Simulation summary

triclinic Sc₄Ta₂O₁₁ (P-1, triclinic) | r²SCAN | density 6.269 g/cm³ | mean distance to the nearest neighbour 2.012 Å | lattice constant a 6.117 Å | lattice constant b 7.194 Å | lattice constant c 9.268 Å | mean distance from the Sc site to its first shell of neighbours 2.122 Å
Pt2SbTe2 (P63/mmc) | r2SCAN+rVV10 | states at Fermi level with spin-orbit coupling 0.34 per eV per atom
Y4Si2O7S3 (I41/amd), P on Si's site | DD-RSH-CAM | transition level above valence band (+1/-1) 3.56 eV | transition level below conduction band (+1/-1) 0.63 eV
monoclinic Na₃NpO₄(O₂) (P2₁/c, monoclinic) | r²SCAN | energy of formation -2.08 eV per atom
monoclinic ordered NiGe₀.₇₅Si₀.₂₅ (P2₁/m, monoclinic), inner-shell 3d electrons of Ge atoms, reference: germanium, in space group 227 | r²SCAN | binding energy from the Fermi level 29.00 eV | binding energy shift -0.36 eV | initial state part of the shift 0.00 eV | screening part of the shift -0.36 eV
RbBaTiTaO6 (Cmc21) | r²SCAN | electronic permittivity 4.70 | lowest optical vibration at Γ 25 cm⁻¹ | highest vibration at Γ, with the longitudinal shift 847 cm⁻¹ | mean frequency of the polar vibrations 90 cm⁻¹
orthorhombic ordered Sr₀.₅Ca₁.₅Sn (Pmc2₁, orthorhombic) | HSE06 + SOC | undoped conductivity over relaxation time (c, 300 K) 3.3e-05 ×10¹⁸ per Ω m s | undoped conductivity over relaxation time (c, 600 K) 0.025 ×10¹⁸ per Ω m s | undoped conductivity over relaxation time (c, 900 K) 0.30 ×10¹⁸ per Ω m s
Hf3Zr3ZnBi2 (P31m), neutral Bi-on-Zr antisite, 27-atom cell | PBEsol | density of states within about 0.4 eV of the Fermi level 0.667 states/eV per atom
trigonal Sb₂Se (P-3m1, trigonal) | r2SCAN+rVV10 | percent change of axes for 1 percent of volume (a) 0.08 | percent change of axes for 1 percent of volume (c) 0.85
tetragonal ScNbFe₂ (P4/mmm, tetragonal) | r²SCAN | mean interband ε2 from 800 to 2500 nm 39
monoclinic La₆Ge₂BiTe₃ (C2/m, monoclinic) | r2SCAN+rVV10 | states at the Fermi level per eV per atom of its element (La 5d) 0.36 | states at the Fermi level per eV per atom of its element (La 4f) 0.042 | states at the Fermi level per eV per atom of its element (Ge 4s) 0.001 | states at the Fermi level per eV per atom of its element (Ge 4p) 0.081 | states at the Fermi level per eV per atom of its element (Bi 6s) 0.001 | states at the Fermi level per eV per atom of its element (Bi 6p) 0.065
rhombohedral ordered Mg₀.₅Cd₀.₅S (R3m, rhombohedral) | r²SCAN | lowest optical phonon at the zone centre (negative if imaginary) 64.73 cm⁻¹ | mean lattice thermal conductivity at 300 K 12.99 W/(m K) | lattice thermal conductivity across the c axis at 300 K 14.90 W/(m K) | lattice thermal conductivity along the c axis at 300 K 9.160 W/(m K) | mean lattice thermal conductivity at 300 K with a single isotope of each element 13.51 W/(m K)
zinc-blende ZnS (F-43m), Sb on S's site | HSE06 | emission width at 300 K (electron capture at charge 0) 0.39 eV
ScFe3Co8Ga4 (R-3m) | r²SCAN | electrons per atom (filled shells, Sc 3d) 2.1 | band centre from the Fermi level (filled shells, Sc 3d) -2.39 eV | electrons per atom (filled shells, Fe 3d) 6.6 | band centre from the Fermi level (filled shells, Fe 3d) -3.09 eV | electrons per atom (filled shells, Co 3d) 7.9 | band centre from the Fermi level (filled shells, Co 3d) -1.84 eV
rhombohedral SrLa₂ZrO₆ (R-3, rhombohedral) | SevenNet-l3i5 (machine-learned potential) | lowest optical phonon at the zone centre (negative if imaginary) 107.5 cm⁻¹
orthorhombic LaFeO₃ | r2SCAN+U | hole mass (along a) 0.82 m_e | hole mass (along c) 1.1 m_e | hole mass (along b) 2.4 m_e